| Formula | Symmetry | Theory | Total spin moment per formula unit [μB] |
|---|---|---|---|
| LiPS2 | C2/c, monoclinic | HSE06+D3 | 0.00 |
| Ca2Au3Pb2 | R-3m, rhombohedral | r2SCAN+rVV10 | 0.00 |
| NaAuHfO3 | Cm, monoclinic | r²SCAN | 0.00 |
| Sr5Ca2Hf7(BO3)14 | P-1 | PBE0 | 0.00 |